Simulation summary

We ran optB86b-vdW on Cs2CuCl4 in Pnma, #62 and found that its unit cell volume is 888.7 Å³ and its number of atoms in the cell is 28. When Cu2ZnSnS2Te2 in Fmm2, #42 is calculated with N12, the unit cell volume (Z = 4) is 756.6 Å³. When Sr4Fe3MoO12 in P4/mmm, #123 is calculated with r2SCAN+U, the unit cell volume is 241.4 Å³ and the number of formula units Z is 1. When MgHgIn2F10 in P-1, #2 is calculated with SevenNet-0 (machine-learned potential), the unit cell volume is 216.4 Å³, the number of atoms in the cell is 14 and the volume per atom is 15.46 Å³. We ran GFN1-xTB (tight binding) on ramsdellite TiO2 and found that its unit cell volume (Z = 4) is 118.1 Å³. When NaLuF4 in Pnma, #62 is calculated with r²SCAN, the unit cell volume is 280.6 Å³ and the number of atoms in the cell is 24. We ran HSE06 on TaNbBi2O10 in Amm2, #38 and found that its unit cell volume is 503.6 Å³ and its number of formula units Z is 2. We ran SevenNet-0 (machine-learned potential) on YRu2Si2 in I4/mmm and found that its unit cell volume (10 atoms) is 168.3 Å³.